First-principles data

| formula | symmetry | theory | remark | result | experimental value |
|---|---|---|---|---|---|
| non-crystalline Ge$_{21}$Sb$_{25}$Se$_{54}$ (at.%) | - | r2SCAN+rVV10 | a learned potential made the glass | density 4.97 g/cm³ | - |
| BiCuInSe4 | Imma | r2SCAN+rVV10 | - | density 6.64 g/cm³; energy above competing phases 81 meV/atom; cohesive energy 3.26 eV/atom; states at Fermi level 0.65 per eV per atom | - |
| intermetallic TaVWRe | F$\bar{4}$3m | r²SCAN | - | density 16.30 g/cm³; energy above competing phases 74 meV/atom; cohesive energy 7.28 eV/atom; states at Fermi level 0.44 per eV per atom | - |
| amorphous Sb34P14Te52 | - | r2SCAN+rVV10 | a learned potential made the glass | density 5.559 g/cm³; Young's modulus 21.202 GPa; mean coordination 2.703; mean bond length 2.794 Å; formation energy 0.034 eV/atom | - |
| intermetallic In$_6$Sn | R$\bar{3}$ | r²SCAN | - | density 7.12 g/cm³ | - |
| C10H4CuN5O2 | P-1 | r2SCAN+rVV10 | - | density 1.91 g/cm³ | - |
| c-Zr3N4 | I-43d | r2SCAN+rVV10 | - | density 7.09 g/cm³; energy above competing phases 42 meV/atom; cohesive energy 7.12 eV/atom | density = 7.15 g/cm³ (cubic (c-Zr3N4)) |
| terbium yttrium selenide TbYSe$_2$ | R$\bar{3}$m | r²SCAN | - | density 7.04 g/cm³; energy above competing phases 2 meV/atom; states at Fermi level 0.47 per eV per atom | - |